compound; symmetry; case; method; result
Fm-3m ZrO2(111) on R-3m Sb2Te3(0001); -; -; r2SCAN+rVV10; "work of separation (WoS) 0.374 J/m^2; minimum atom–atom distance between film and substrate 2.95 angstrom; dipole-induced potential shift at the interface 0.225 eV"
BaMgNiF6; P-31c; (10-10) surface, ending in half a plane of Ba2F4 over MgNi; r2SCAN+U; "energy of occupied surface states above the valence band maximum 0.16 eV; E_CBM − ESS (lowest unoccupied surface state) 0.84 eV; mean tensile surface stress (τ11 + τ22)/2 0.1 N/m"